Formula; Space group; Case; Method; Lattice thermal conductivity κL of an individual 100 nm crystallite along the a axis [W/(m K)]; b-axis lattice thermal conductivity of a single 100 nm grain [W/(m K)]; Intragranular κ_lat along the c axis (grain size 100 nm) [W/(m K)]
Ca5Si2O8(SO4); Pnma; temperature: 300 K; r2SCAN; 1.2; 1.1; 1.2